AgScHfS₄ (Imma), conduction-band electrons by r²SCAN + SOC (remark: The undoped crystal's own electrons and holes change the coefficient by 10 μV/K or more up to 10¹⁸ per cm³ at 900 K, and the second set's often at heavier doping and lower temperature too. Those values hang on the gap, and on giving electrons and holes the same relaxation time. r2SCAN usually makes a gap too narrow. HSE06 gives these bands a gap of 1.55 eV) → highest power factor over relaxation time (300 K) 7.9 ×10¹⁰ W/(m K² s), highest power factor over relaxation time (600 K) 26 ×10¹⁰ W/(m K² s), highest power factor over relaxation time (900 K) 48 ×10¹⁰ W/(m K² s)
cubic Si₃N₄, conduction-band electrons by r²SCAN + SOC → highest power factor over relaxation time (300 K) 7.9 ×10¹⁰ W/(m K² s), highest power factor over relaxation time (600 K) 22 ×10¹⁰ W/(m K² s), highest power factor over relaxation time (900 K) 40 ×10¹⁰ W/(m K² s)
K₂PtC₂ (P3̄m1), p-type conduction by r²SCAN + SOC (remark: The undoped crystal's own electrons and holes change the coefficient by 10 μV/K or more up to 10¹⁸ per cm³ at 600 K and up to 10¹⁹ at 900 K, and the second set's often at heavier doping and lower temperature too. Those values hang on the gap, and on giving electrons and holes the same relaxation time. r2SCAN usually makes a gap too narrow. HSE06 gives these bands a gap of 1.32 eV) → highest power factor over relaxation time (300 K) 70 ×10¹⁰ W/(m K² s), highest power factor over relaxation time (600 K) 99 ×10¹⁰ W/(m K² s), highest power factor over relaxation time (900 K) 120 ×10¹⁰ W/(m K² s)
PrAsS (Pnma), p-type conduction by hybrid DFT (HSE06) → highest power factor over relaxation time (600 K) 14 ×10¹⁰ W/(m K² s), highest power factor over relaxation time (900 K) 31 ×10¹⁰ W/(m K² s)
PrAuGe (P6₃mc), p-type conduction by hybrid DFT (HSE06) → highest power factor over relaxation time (300 K) 1.2 ×10¹⁰ W/(m K² s), highest power factor over relaxation time (600 K) 2.6 ×10¹⁰ W/(m K² s), highest power factor over relaxation time (900 K) 2.9 ×10¹⁰ W/(m K² s)
TmBi2O4Br (P4/mmm), electrons by r²SCAN + SOC → highest power factor over relaxation time (300 K) 2.3 ×10¹⁰ W/(m K² s), highest power factor over relaxation time (600 K) 6.4 ×10¹⁰ W/(m K² s), highest power factor over relaxation time (900 K) 11 ×10¹⁰ W/(m K² s)
ordered ZnTe₀.₅S₀.₅ (Cm), conduction-band electrons by HSE06 + SOC → highest power factor over relaxation time (with a coefficient of at least 100 microvolt per K, 600 K) 4.4 ×10¹⁰ W/(m K² s), highest power factor over relaxation time (with a coefficient of at least 100 microvolt per K, 900 K) 9.2 ×10¹⁰ W/(m K² s)
Pd5GaP (P4/mmm), electrons by r²SCAN + SOC (remark: The undoped crystal's own electrons and holes change the coefficient by 10 μV/K or more up to 10²¹ per cm³ at 300 K, up to 10²¹ at 600 K and up to 10²¹ at 900 K, and the second set's often at heavier doping and lower temperature too. Those values hang on the overlap, and on giving electrons and holes the same relaxation time. r2SCAN can close a real gap) → highest power factor over relaxation time (300 K) 0.35 ×10¹⁰ W/(m K² s), highest power factor over relaxation time (600 K) 1.2 ×10¹⁰ W/(m K² s), highest power factor over relaxation time (900 K) 2.8 ×10¹⁰ W/(m K² s)
Ca₄AsNSe (I4mm), conduction-band electrons by HSE06 + SOC → highest power factor over relaxation time (with a coefficient of at least 100 microvolt per K, 600 K) 8.3 ×10¹⁰ W/(m K² s), highest power factor over relaxation time (with a coefficient of at least 100 microvolt per K, 900 K) 18 ×10¹⁰ W/(m K² s)
HoN (Fm-3m), holes by r²SCAN + SOC (remark: The undoped crystal's own electrons and holes change the coefficient by 10 μV/K or more up to 10¹⁹ per cm³ at 600 K and up to 10²⁰ at 900 K, and the second set's often at heavier doping and lower temperature too. Those values, of which some even have their sign reversed, hang on the gap, and on giving electrons and holes the same relaxation time. r2SCAN usually makes a gap too narrow. In the DFT code and without spin-orbit coupling, HSE06 gives these bands a gap of 0.89 eV) → highest power factor over relaxation time (300 K) 12 ×10¹⁰ W/(m K² s), highest power factor over relaxation time (600 K) 49 ×10¹⁰ W/(m K² s), highest power factor over relaxation time (900 K) 110 ×10¹⁰ W/(m K² s)
ordered In₀.₅Ga₀.₅S (I4/mcm), p-type conduction by HSE06 + SOC → highest power factor over relaxation time (300 K) 17 ×10¹⁰ W/(m K² s), highest power factor over relaxation time (600 K) 50 ×10¹⁰ W/(m K² s), highest power factor over relaxation time (900 K) 79 ×10¹⁰ W/(m K² s)
Li₃IrH₆ (Pnma), p-type conduction by r²SCAN + SOC (remark: The holes are so heavy that they may hop rather than move in bands, which the calculation assumes) → highest power factor over relaxation time (300 K) 5.0 ×10¹⁰ W/(m K² s), highest power factor over relaxation time (600 K) 4.8 ×10¹⁰ W/(m K² s), highest power factor over relaxation time (900 K) 4.6 ×10¹⁰ W/(m K² s)
TlBSe₃ (Cc), conduction-band electrons by r²SCAN + SOC (remark: The undoped crystal's own electrons and holes change the coefficient by 10 μV/K or more up to 10¹⁸ per cm³ at 900 K, and the second set's often at heavier doping and lower temperature too. Those values hang on the gap, and on giving electrons and holes the same relaxation time. r2SCAN usually makes a gap too narrow. HSE06 gives these bands a gap of 1.56 eV) → highest power factor over relaxation time (300 K) 5.5 ×10¹⁰ W/(m K² s), highest power factor over relaxation time (600 K) 16 ×10¹⁰ W/(m K² s), highest power factor over relaxation time (900 K) 26 ×10¹⁰ W/(m K² s)
In₃(BF₄)F₂ (Cmcm), conduction-band electrons by HSE06 + SOC → highest power factor over relaxation time (300 K) 10 ×10¹⁰ W/(m K² s), highest power factor over relaxation time (600 K) 26 ×10¹⁰ W/(m K² s), highest power factor over relaxation time (900 K) 43 ×10¹⁰ W/(m K² s)
CaP (P6̄2m), p-type conduction by r²SCAN + SOC (remark: The undoped crystal's own electrons and holes change the coefficient by 10 μV/K or more up to 10¹⁸ per cm³ at 600 K and up to 10¹⁹ at 900 K, and the second set's often at heavier doping and lower temperature too. Those values, of which some even have their sign reversed, hang on the gap, and on giving electrons and holes the same relaxation time. r2SCAN usually makes a gap too narrow. HSE06 gives these bands a gap of 0.97 eV) → highest power factor over relaxation time (300 K) 5.8 ×10¹⁰ W/(m K² s), highest power factor over relaxation time (600 K) 16 ×10¹⁰ W/(m K² s), highest power factor over relaxation time (900 K) 28 ×10¹⁰ W/(m K² s)
AgCuAl2S4 (I-42m), electrons by HSE06 + SOC → highest power factor over relaxation time (with a coefficient of at least 100 microvolt per K, 900 K) 10 ×10¹⁰ W/(m K² s)
YBiO₃ (Pnma), p-type conduction by HSE06 + SOC → highest power factor over relaxation time (300 K) 5.2 ×10¹⁰ W/(m K² s), highest power factor over relaxation time (600 K) 14 ×10¹⁰ W/(m K² s), highest power factor over relaxation time (900 K) 24 ×10¹⁰ W/(m K² s)
GaTaO₄ (Cmmm), conduction-band electrons by HSE06 + SOC → highest power factor over relaxation time (300 K) 3.9 ×10¹⁰ W/(m K² s), highest power factor over relaxation time (600 K) 13 ×10¹⁰ W/(m K² s), highest power factor over relaxation time (900 K) 27 ×10¹⁰ W/(m K² s)
BiInTe₂ (R3m), conduction-band electrons by HSE06 + SOC → highest power factor over relaxation time (300 K) 17 ×10¹⁰ W/(m K² s), highest power factor over relaxation time (600 K) 57 ×10¹⁰ W/(m K² s), highest power factor over relaxation time (900 K) 89 ×10¹⁰ W/(m K² s)
kieserite-type MgSeO₄·H₂O, p-type conduction by r²SCAN + SOC → highest power factor over relaxation time (300 K) 7.0 ×10¹⁰ W/(m K² s), highest power factor over relaxation time (600 K) 14 ×10¹⁰ W/(m K² s), highest power factor over relaxation time (900 K) 17 ×10¹⁰ W/(m K² s)
Sr2LaTa3O11 (Immm), holes by HSE06 + SOC → highest power factor over relaxation time (300 K) 9.3 ×10¹⁰ W/(m K² s), highest power factor over relaxation time (600 K) 19 ×10¹⁰ W/(m K² s), highest power factor over relaxation time (900 K) 29 ×10¹⁰ W/(m K² s)
CsLuCdTe₃ (Cmcm), conduction-band electrons by r²SCAN + SOC → highest power factor over relaxation time (300 K) 8.3 ×10¹⁰ W/(m K² s), highest power factor over relaxation time (600 K) 18 ×10¹⁰ W/(m K² s), highest power factor over relaxation time (900 K) 28 ×10¹⁰ W/(m K² s)
Ca₄NF₅ (Immm), p-type conduction by HSE06 + SOC → highest power factor over relaxation time (300 K) 14 ×10¹⁰ W/(m K² s), highest power factor over relaxation time (600 K) 26 ×10¹⁰ W/(m K² s), highest power factor over relaxation time (900 K) 30 ×10¹⁰ W/(m K² s)
BaZnSbF (P4/nmm), p-type conduction by r²SCAN + SOC (remark: The undoped crystal's own electrons and holes change the coefficient by 10 μV/K or more up to 10²⁰ per cm³ at 300 K, up to 10²⁰ at 600 K and up to 10²¹ at 900 K, and the second set's often at heavier doping and lower temperature too. Those values, of which some even have their sign reversed, hang on the overlap, and on giving electrons and holes the same relaxation time. r2SCAN can close a real gap) → highest power factor over relaxation time (600 K) 9.5 ×10¹⁰ W/(m K² s), highest power factor over relaxation time (900 K) 18 ×10¹⁰ W/(m K² s)
IrBiP (P2₁/c), conduction-band electrons by r²SCAN + SOC (remark: The undoped crystal's own electrons and holes change the coefficient by 10 μV/K or more up to 10¹⁸ per cm³ at 300 K, up to 10¹⁹ at 600 K and up to 10²⁰ at 900 K, and the second set's often at heavier doping and lower temperature too. Those values, of which some even have their sign reversed, hang on the gap, and on giving electrons and holes the same relaxation time. r2SCAN usually makes a gap too narrow. HSE06 gives these bands a gap of 0.44 eV) → highest power factor over relaxation time (with a coefficient of at least 100 microvolt per K, 300 K) 7.5 ×10¹⁰ W/(m K² s), highest power factor over relaxation time (with a coefficient of at least 100 microvolt per K, 600 K) 25 ×10¹⁰ W/(m K² s)
Ca₂Zn₂P₃ (C2/m), p-type conduction by r²SCAN + SOC (remark: The undoped crystal's own electrons and holes change the coefficient by 10 μV/K or more up to 10¹⁸ per cm³ at 600 K and up to 10¹⁹ at 900 K, and the second set's often at heavier doping and lower temperature too. Those values hang on the gap, and on giving electrons and holes the same relaxation time. r2SCAN usually makes a gap too narrow. HSE06 gives these bands a gap of 0.98 eV) → highest power factor over relaxation time (300 K) 7.9 ×10¹⁰ W/(m K² s), highest power factor over relaxation time (600 K) 16 ×10¹⁰ W/(m K² s), highest power factor over relaxation time (900 K) 22 ×10¹⁰ W/(m K² s)
SbS₂ (C2/m), conduction-band electrons by r²SCAN + SOC (remark: The undoped crystal's own electrons and holes change the coefficient by 10 μV/K or more up to 10¹⁸ per cm³ at 900 K, and the second set's often at heavier doping and lower temperature too. Those values hang on the gap, and on giving electrons and holes the same relaxation time. r2SCAN usually makes a gap too narrow. HSE06 gives these bands a gap of 1.34 eV) → highest power factor over relaxation time (300 K) 12 ×10¹⁰ W/(m K² s), highest power factor over relaxation time (600 K) 35 ×10¹⁰ W/(m K² s), highest power factor over relaxation time (900 K) 59 ×10¹⁰ W/(m K² s)
ordered GeTe₀.₅Se₀.₅ (Pm), p-type conduction by r²SCAN + SOC (remark: The undoped crystal's own electrons and holes change the coefficient by 10 μV/K or more up to 10¹⁸ per cm³ at 300 K, up to 10¹⁹ at 600 K and up to 10²⁰ at 900 K, and the second set's often at heavier doping and lower temperature too. Those values hang on the gap, and on giving electrons and holes the same relaxation time. r2SCAN usually makes a gap too narrow. HSE06 gives these bands a gap of 0.11 eV) → highest power factor over relaxation time (with a coefficient of at least 100 microvolt per K, 300 K) 13 ×10¹⁰ W/(m K² s)
Ag₃SF (R3), p-type conduction by r²SCAN + SOC (remark: The undoped crystal's own electrons and holes change the coefficient by 10 μV/K or more up to 10¹⁸ per cm³ at 600 K and up to 10¹⁹ at 900 K, and the second set's often at heavier doping and lower temperature too. Those values, of which some even have their sign reversed, hang on the gap, and on giving electrons and holes the same relaxation time. r2SCAN usually makes a gap too narrow. HSE06 gives these bands a gap of 1.43 eV) → highest power factor over relaxation time (with a coefficient of at least 100 microvolt per K, 300 K) 16 ×10¹⁰ W/(m K² s)
rhombohedral Sb₂Se₃, p-type conduction by HSE06 + SOC → highest power factor over relaxation time (300 K) 20 ×10¹⁰ W/(m K² s), highest power factor over relaxation time (600 K) 45 ×10¹⁰ W/(m K² s)
BaSnS₃ (Pnma), p-type conduction by HSE06 + SOC → highest power factor over relaxation time (300 K) 14 ×10¹⁰ W/(m K² s), highest power factor over relaxation time (600 K) 26 ×10¹⁰ W/(m K² s), highest power factor over relaxation time (900 K) 35 ×10¹⁰ W/(m K² s)
clinocervantite (SbO₂), conduction-band electrons by HSE06 + SOC → highest power factor over relaxation time (300 K) 7.8 ×10¹⁰ W/(m K² s), highest power factor over relaxation time (600 K) 18 ×10¹⁰ W/(m K² s), highest power factor over relaxation time (900 K) 28 ×10¹⁰ W/(m K² s)